| Compound | Space group | System | Theory | Remark | Surface energy [J/m2] |
|---|---|---|---|---|---|
| Mg-Y-Au compound Mg2YAu | Cmcm | (010)-oriented surface, film 15.2 angstroms in thickness | r2SCAN+SOC | doubtful: it includes the strain energy of another functional's geometry | 1.04 |
| C18H20N4NiO6 | P-1 | (001)-oriented surface, outermost layer H, subsurface H, C, H, N, 2 C, CH, 2 C and N | r2SCAN+rVV10 | - | 0.29 |
| Sm2Mo2C3 | C2/m | (110) surface, 9.8 Å film | PET-OMat-S (machine-learned potential) | - | 1.68 |
| titanium tantalum niobium telluride (Ti2TaNb7Te16) | P-6m2 | (10-11)-oriented surface | r2SCAN+rVV10 | - | 0.83 |
| chromium boride (Cr5B3) | I4/mcm | (213)-oriented surface, spin polarization neglected | r²SCAN | - | 3.44 |
| ScO | Pmmn | (010) surface | r²SCAN | - | 1.14 |
| nickel vanadium sulfide (NiV2S4) | C2/m | (001)-oriented surface, film 10.4 angstroms in thickness | vdW-DF2 | doubtful: it includes the strain energy of another functional's geometry | 1.65 |
| Ti-Ni-Cu compound Ti2Ni3Cu3 | R32 | (10-10)-oriented surface, film 5.9 angstroms in thickness | GGA-PBEsol | - | 2.30 |